{"formula": "monoclinic ordered Ge0.125Si0.875C", "sg": "#5", "xc": "a model fitted to full electron-phonon transport (PBEsol, on bands fitted to HSE06's)", "remark": "not converged", "peak directionally averaged thermoelectric power factor for holes, predicted by a model fit to full matrix elements [μW/(cm K²)]": 120, "peak directionally averaged thermoelectric power factor for electrons, predicted by a model fit to full matrix elements [μW/(cm K²)]": 120}